## Si₃Ge (112) [diamond structure (110)]/GaAs (110) interface
r²SCAN+rVV10 with dielectric-dependent hybrid r²SCAN band edges results
remark: not checked against measurements
VBO (Si₃Ge relative to GaAs): 0.09 eV
CBO (Si₃Ge relative to GaAs): -0.46 eV

## Sn₃AsSe₂ (space group I4/mmm, no. 139)
r²SCAN+rVV10 results
atomic volume: 25.6 Å^3/atom

## tantalum dioxide (space group I4₁/a, no. 88)
r2SCAN results
rms displacement of Ta along c at 298 K: 0.053 Å
root mean square atomic displacement (Ta, ⊥ c, 298 K): 0.055 Å
rms displacement of O along c at 298 K: 0.072 Å
root mean square atomic displacement (O, ⊥ c, 298 K): 0.078 Å

## BN (space group F-43m), Mg on B's site next to Mg on B's site
r2SCAN results
(0/−) CTL above the VBM: 0.43 eV
(−/2−) CTL above the VBM: 1.49 eV

## AgAlSiTe4 (space group I-4)
PET-OMAD-S (machine-learned potential) results
atomic volume: 29.6 Å^3/atom

## NiCu₂In intermetallic (space group P4/mmm, no. 123), cell parameters taken from NiCu₂Al
TM results
net spin moment: 0.00 Bohr magnetons per atom

## scandium zirconium nitride (ScZr₄N₅) (space group I4/m, no. 87)
r2SCAN results
phonon-limited resistivity at room temperature along the most conductive direction (r2SCAN, with any spin-orbit correction): 13.05 uOhm cm

## NaSr2ReO6 (space group P21/c)
r2SCAN results
Vzz(Na): -0.36 ×10²¹ V/m²
sodium electric field gradient (EFG) asymmetry parameter: 0.74
Na quadrupolar coupling magnitude: 0.909 MHz
position of the highest-frequency peak in the sodium NQR spectrum: 0.495 MHz
Vzz(Sr): -4.03 ×10²¹ V/m²
strontium electric field gradient (EFG) asymmetry parameter: 0.28

## 4H-SiC (space group P63mc), Mn dopant on a C site, 2a site at x = 0, y = 0, z = 0.19, growth conditions giving the lowest defect formation energy
r²SCAN with HSE06 band edges results
formation energy (EF = Eg/2): 5.69 eV

## Tl₂SnP₂O₈ (space group P3̄, no. 147)
r2SCAN results
formation energy from the elements: -2.01 eV/atom

## VAgTeO₆ (space group P3̄1c, no. 163)
r²SCAN + spin-orbit coupling results
remark: The undoped crystal's own electrons and holes change the coefficient by 10 μV/K or more up to 10¹⁹ per cm³ at 300 K, up to 10²⁰ at 600 K and up to 10²¹ at 900 K, and the second set's often at heavier doping and lower temperature too. Those values, of which some even have their sign reversed, hang on the gap, and on giving electrons and holes the same relaxation time. r2SCAN usually makes a gap too narrow. HSE06 gives these bands a gap of 1.08 eV
undoped thermopower S at room temperature with relaxation time inversely proportional to the DOS: -223 μV K⁻¹
undoped thermopower S at 600 K with relaxation time inversely proportional to the DOS: -146 μV K⁻¹
undoped thermopower S at 900 K with relaxation time inversely proportional to the DOS: -119 μV K⁻¹

## LaMgPd4In2 (space group R-3m)
r2SCAN results
formation energy from the elements: -0.73 eV/atom

## TiNiSi-type PtTiGe, (001) plane strained biaxially by -2.25%
PBEsol results
atomic volume: 14.9 Å^3/atom

## C13H16BF2NO3 (space group P1)
r²SCAN+rVV10 results
conduction-band effective mass along a: 2.4 m0

## Ga₅AsSb₄ (space group Cm, no. 8)
r2SCAN results
atomic volume: 27.5 Å^3/atom

## CoSi₂ (111) covered by Co₂Si (001)
r²SCAN+rVV10 results
separation work: 3.48 J/m²
d_min (film–substrate): 2.08 Å
Φ(Co₂Si) − Φ(CoSi₂): -0.36 eV